Simulation summary

Ga3SbNAs3 (Pmm2)
functional: rev-vdW-DF2
unit cell volume: 175.4 Å³
number of atoms in the cell: 8